Computed values

Be3TaN3 [P63/mmc], (10-11) surface / DFT-r2SCAN / surface formation energy: 1.79 J m⁻²
ZrMoN2 [Pnma], (101)-oriented surface, terminated by Zr over N / DFT-r2SCAN / surface formation energy: 2.13 J m⁻²
La2Mo2O7 [Pnnm], (001) surface, ending in La2Mo2O7 over La2Mo2O7 / DFT-r2SCAN / surface formation energy: 1.28 J m⁻²
RbCuSi2 [Fd-3m], (511)-oriented surface / DFT-r2SCAN / surface formation energy: 0.53 J m⁻²
Ca2RuSi2 [C2/m], (010) surface, 8.5 Å film / r2SCAN+rVV10 / surface formation energy: 1.44 J m⁻²
Zr4BN2 [Cmcm], (012)-oriented surface / DFT-r2SCAN / surface formation energy: 2.09 J m⁻²
BaScS2 [R-3m], (10-14)-oriented surface / DFT-r2SCAN / surface formation energy: 0.46 J m⁻²
IrIn [Pm-3m], (210)-oriented surface / DFT-r2SCAN / surface formation energy: 1.38 J m⁻²
Cu2WO4 [P-1], (01-1)-oriented surface, terminated by a half-occupied layer of Cu over O / DFT-r2SCAN / surface formation energy: 0.29 J m⁻²
VRh3 [Pm-3m], (211) surface / DFT-r2SCAN / surface formation energy: 2.77 J m⁻²
BaSrYNbO6 [F-43m], (210)-oriented surface / DFT-r2SCAN / surface formation energy: 1.24 J m⁻²
RbTi3Bi5 [P6/mmm], (0001)-oriented surface / r2SCAN+rVV10 / surface formation energy: 0.26 J m⁻²
Sr4Hf3SnO12 [P-1], (11-2)-oriented surface / DFT-r2SCAN (remark: perhaps lowered by a distortion) / surface formation energy: 1.43 J m⁻²
TlNiO3 [Pnma], (121) surface, ending in O over 3 O / DFT-r2SCAN / surface formation energy: 0.96 J m⁻²
Y3Ni3InSb2 [Imm2], (110)-oriented surface, without spin polarization / DFT-r2SCAN / surface formation energy: 1.28 J m⁻²
ErPdSn [Pnma], (100)-oriented surface, terminated by Er over PdSn / DFT-r2SCAN / surface formation energy: 1.34 J m⁻²